Cu2PtPd5 [Pbam, No. 55] | r2SCAN | energy of formation -0.08 eV per atom
SnCd2S2Te [P3m1, No. 156] | HSE06 (remark: doubtful: it includes the strain energy of another functional's geometry) | energy of formation -0.42 eV per atom
AgPt2Mo [P4/mmm, No. 123] | HSE06 (remark: doubtful: it includes the strain energy of another functional's geometry) | energy of formation -0.24 eV per atom
Cs3Cd2GeCl9 [P-3m1] | r2SCAN+rVV10 | energy of formation -1.77 eV per atom
WNiP2 [P63/mmc] | r2SCAN | energy of formation -0.51 eV per atom
Cu2FeO2(BO3) [P21/c] | r2SCAN+U | energy of formation -1.57 eV per atom
1T-ZrS2 [P-3m1] | revPBE (remark: it relaxed far from the starting structure) | energy of formation -1.53 eV per atom [experimental value: formation enthalpy = -577.39 kJ/mol, or -1.9948 eV/atom (α, 298 K)]
Re2O7 [P212121] | r2SCAN | energy of formation -1.64 eV per atom [experimental value: formation enthalpy = -1240.1 kJ/mol, or -1.4281 eV/atom (298 K)]
Mn2CoGa [F-43m] | RPA@PBEsol (remark: doubtful: it includes the strain energy of another functional's geometry) | energy of formation -0.23 eV per atom
C6H8Cl8N4Pt [Pnnm] | r2SCAN+rVV10 | energy of formation -0.37 eV per atom
V5TiC3 [R3, No. 146] | HSE06 | energy of formation -0.65 eV per atom
CuCaAs [I4_1md, No. 109] | PBEsol | energy of formation -0.77 eV per atom
CuNi2Ba2 [Immm, No. 71] | r2SCAN | energy of formation 0.09 eV per atom
RhKGeO4 [Imma, No. 74] | r2SCAN | energy of formation -1.41 eV per atom
CuAgIn2S3Te [Cm] | HSE06 | energy of formation -0.51 eV per atom
Zn2Ca2SeS3 [C2, No. 5] | r2SCAN+D3(BJ) (remark: doubtful: it includes the strain energy of another functional's geometry) | energy of formation -1.56 eV per atom